Ge2N2O in Cmc2_1, No. 36, +2% [010] uniaxial strain by HSE06+BSE => 589 nm refractive index with excitonic contributions included 2.082; vs experimental value: Ge2N2O (phase not stated): refractive index 1.8 (film, GeO2 layer nitrided by long ammonia anneal)
Ba2BiNbO6 in C2/m, No. 12, -0.8% [001] uniaxial strain by G0W0+BSE => 589 nm refractive index with excitonic contributions included 2.573
HfO2 in Pbcn, No. 60 by G0W0+BSE => 589 nm refractive index with excitonic contributions included 2.141; vs experimental value: HfO2 (phase not stated): refractive index 1.95 (infrared)
RbNaTe in P4/nmm, No. 129 by G0W0+BSE => 589 nm refractive index with excitonic contributions included 2.209
PdO2 in R-3m, No. 166, lattice parameters set to NiO2 values by HSE06+BSE => 589 nm refractive index with excitonic contributions included 3.244
BeZn3Se4 in P-4m2 by HSE06+BSE => 589 nm refractive index with excitonic contributions included 2.818